At the hybrid DFT (HSE06) level, Ag4Au4Sn [No. 44] shows a unit cell volume (18 atoms) of 327.2 Å³ and a volume per atom of 18.18 Å³.
According to r²SCAN+D4, InAl2P2As [No. 119] has a unit cell volume (Z = 2) of 272.6 Å³ and a volume per atom of 22.72 Å³.
At the DFT (r2SCAN) level, Na2F [P-3m1] shows a unit cell volume of 57.49 Å³, a number of formula units Z of 1 and a volume per atom of 19.16 Å³.
According to DFT (r2SCAN), BeB2O4 [No. 14] has a unit cell volume (Z = 4) of 196.8 Å³.